Simulation summary

r2SCAN gives Y3Ga2Ge3 [I4cm] a unit-cell volume (Z = 4) of 676.2 Å³ and a volume per atom of 21.13 Å³. r2SCAN predicts that SrMgO2 [Pnma] has a unit-cell volume (Z = 4) of 211.5 Å³ and a volume per atom of 13.22 Å³.